[r²SCAN] Au2 Sn1 Y1 (No. 225): G = 17.3 GPa, E-modulus = 49.1 GPa, Poisson's ratio = 0.42, mass density = 11.7 g/cm3, modulus of hydrostatic compression = 98.7 GPa, elastic anisotropy index Aᵁ = 4.7
[r²SCAN] Fr3 H5 Pd1 (No. 127): G = 4.5 GPa, E-modulus = 12.2 GPa, Poisson's ratio = 0.35, mass density = 5.83 g/cm3, modulus of hydrostatic compression = 13.1 GPa, elastic anisotropy index Aᵁ = 2.9
[r²SCAN] thenardite-type Ag2SO4: G = 10.9 GPa, E-modulus = 31.0 GPa, Poisson's ratio = 0.42, mass density = 5.41 g/cm3, modulus of hydrostatic compression = 64.5 GPa, elastic anisotropy index Aᵁ = 1.1; vs lab value: density 5.45 g/cm³ (orthorhombic, 302.4 K)
[r²SCAN] C15 ZrZn2 (No. 227): G = 73.0 GPa, E-modulus = 180 GPa, Poisson's ratio = 0.24, mass density = 7.42 g/cm3, modulus of hydrostatic compression = 113 GPa, elastic anisotropy index Aᵁ = 0.01; vs lab value: density 7.16 g/cm³ (cubic)
[r²SCAN] Mo6 S8 Tb1 (No. 148): G = 48.1 GPa, E-modulus = 124 GPa, Poisson's ratio = 0.29, mass density = 6.03 g/cm3, modulus of hydrostatic compression = 91.2 GPa, elastic anisotropy index Aᵁ = 1.1
[r²SCAN] C1 Co1 In1 Y2 (No. 123): G = 55.7 GPa, E-modulus = 140 GPa, Poisson's ratio = 0.26, mass density = 6.21 g/cm3, modulus of hydrostatic compression = 93.6 GPa, elastic anisotropy index Aᵁ = 1.0
[r2SCAN+rVV10] C44H26 (No. 2): G = 4.5 GPa, E-modulus = 12.2 GPa, Poisson's ratio = 0.35, mass density = 1.43 g/cm3, modulus of hydrostatic compression = 12.6 GPa, elastic anisotropy index Aᵁ = 6.7
[r²SCAN] Mg3 O7 Ti2 (No. 36): G = 89 GPa, E-modulus = 228 GPa